Simulation summary

* LaSCl (R-3m, rhombohedral): r2SCAN+rVV10 magnetic moment 0.00 μB/formula unit
* CrBF6 (P-1, triclinic): r2SCAN+U magnetic moment 0.00 μB/formula unit
* Fe-Rh-Ir compound FeRh2Ir9 (P4/mmm, tetragonal): DFT (r2SCAN) magnetic moment 0.00 μB/formula unit
* Heusler Co2NbGa: DFT (r2SCAN) magnetic moment 2.0 μB/formula unit
* MnSb2Se5 (P21/m, monoclinic): HSE06+D3 (remark: the magnetic order is undecided) magnetic moment 0.00 μB/formula unit
* Cs2MgIr8Al5Ge2 (I4/mmm, tetragonal): r2SCAN+rVV10 magnetic moment 0.00 μB/formula unit
* titanium cobalt selenide Ti4CoSe8 (C2/m, monoclinic): hybrid DFT (HSE06) magnetic moment 1.00 μB/formula unit
* (H2SO4)2(N3S4)(HSO4) (P1, triclinic): PBE+D3 magnetic moment 0.00 μB/formula unit
* CaScInTeSe6 (C2, monoclinic): r2SCAN+rVV10 magnetic moment 0.00 μB/formula unit
* thallium cadmium tin telluride Tl2CdSnTe4 (I-42m, tetragonal): DFT (PBE) magnetic moment 0.00 μB/formula unit
* brezinaite (Cr3S4) (C2/m): DFT (PBE) (remark: not the ground state) magnetic moment 9.43 μB/formula unit
* Li5OsIrSi3 (R3m): DFT (r2SCAN) magnetic moment 0.00 μB/formula unit